DFT results

At the r2SCAN level, tetragonal Al$_{15}$Co$_{4}$Mn$_{12}$Ge (space group I4mm, #107) shows a lattice parameter a of 5.494 angstrom and a length of lattice vector c of 27.36 angstrom.